Computed values

| Formula | Space group | experiment | Theory | Calculated E_gap [eV] |
|---|---|---|---|---|
| LiNbO3-type magnesium titanium trioxide | - | MgTiO3 (R-3): band gap = 3.7 eV (298 K) | DD-RSH-CAM | 6.65 |
| CsH5N2 | Pnma | - | DFT-r2SCAN | 2.81 |
| BaCaSb2Zn | Cmc21 | - | DFT-HSE06 | 0.53 |
| Co2Ge4Os | I41/a | - | DFT-r2SCAN | 0.00 |